Calculations on Rb2PdI3F in #38 with r²SCAN+rVV10 yield a mean atoms-in-molecules (AIM) charge on Rb of 0.85 e, a mean atoms-in-molecules (AIM) charge on Pd of 0.31 e, a mean atoms-in-molecules (AIM) charge on I of -0.41 e and a mean atoms-in-molecules (AIM) charge on F of -0.78 e. Calculations on MoCrRhIr in #47 with r²SCAN yield a density of states at the Fermi energy including spin-orbit interaction of 0.74 per eV per atom. With r²SCAN with HSE06 band edges, we obtain for N on O's site in NaZnPO4 in P21/c (site 4e at 0.31 0.64 0.09) a free-to-bound emission linewidth at 300 K (hole capture in charge state -1) of 0.74 eV. With r²SCAN+U, we obtain for SrBiMnSbO6 in #7 a rigidity modulus of 54.5 GPa, an E-modulus of 141 GPa, a Poisson's ratio σ of 0.29, a density of 7.08 g/cm3, a bulk modulus of 114 GPa and a universal anisotropic index of 0.28. With r²SCAN+rVV10, we obtain for K3La2YSe6 in #12 a principal EFG component V_zz at the La site of 4.31 ×10²¹ V/m², a (V_xx − V_yy)/V_zz at the La site of 0.01, a magnitude of C_Q(La) of 21.4 MHz, a highest ν_NQR(La) of 4.60 MHz, a principal EFG component V_zz at the Y site of 0.88 ×10²¹ V/m² and a (V_xx − V_yy)/V_zz at the Y site of 0.08. With r²SCAN + SOC, we obtain for holes in Ca6Te5Se in C2/m a S at carrier concentration 1e+18 cm⁻³ and T = 600 K of 548 uV/K, a S at carrier concentration 1e+19 cm⁻³ and T = 600 K of 351 uV/K, a S at carrier concentration 1e+20 cm⁻³ and T = 600 K of 168 uV/K and a S at carrier concentration 1e+21 cm⁻³ and T = 600 K of 50 uV/K. Calculations on Ca3Zn2Sn in #65 with r²SCAN yield a first-neighbor distance r(Ca–Zn) of 3.14 Å and a first-neighbor distance r(Ca–Sn) of 3.22 Å. With HSE03, we obtain for a (010) film of AuAsTe (thickness: approx. 8 Å, indexing: ordered cell, substitution: Sb for outermost As) a workfunction of 4.51 eV.